When triclinic Ag8Pt(BC4N4)7(CN)4 (P1) is calculated with DFT (r2SCAN), the unit cell volume (80 atoms) is 1424 Å³. We ran r2SCAN+U+rVV10 on monoclinic CaMnInO4 (P21) and found that its cell volume (Z = 2) is 163.4 Å³. When triclinic ordered In0.75Ga0.25Se0.75S0.25 (P1) is calculated with rev-vdW-DF2, the cell volume (8 atoms) is 222.4 Å³ and the volume per atom is 27.80 Å³. We ran MACE-MPA-0 (machine-learned potential) on trigonal NbMoN2 (P-3m1) and found that its conventional cell volume (Z = 1) is 41.83 Å³. We ran DFT (r2SCAN) on orthorhombic thallium(III) oxide fluoride (TlOF) (Pnma) and found that its unit-cell volume (12 atoms) is 161.3 Å³. When WCuAl4 (P4/mmm) is calculated with MACE-MPA-0 (machine-learned potential), the unit-cell volume is 101.5 Å³ and the number of formula units Z is 1. When tetragonal TaAu (P4/mmm) is calculated with BLYP, the volume of the unit cell (2 atoms) is 37.18 Å³. We ran DFT (r2SCAN) on tetragonal BaMnNiAs2 (I-4m2) and found that its volume of the unit cell is 214.2 Å³, its number of formula units Z is 2 and its volume per atom is 21.42 Å³. We ran SevenNet-l3i5 (machine-learned potential) on rhombohedral Y5P (R-3m) and found that its cell volume V (hexagonal axes, Z = 3) is 539.7 Å³. When NpCu4Al8 (I4/mmm) is calculated with DFT (r2SCAN), the volume of the conventional unit cell (26 atoms) is 391.0 Å³ and the volume per atom is 15.04 Å³. When tetragonal Pb6CdTe7 (I4/mmm) is calculated with DFT (r2SCAN), the cell volume V is 952.4 Å³ and the number of formula units Z is 2. We ran DFT (r2SCAN) on monoclinic Hg3SSeTe (Cm) and found that its conventional cell volume (12 atoms) is 362.0 Å³.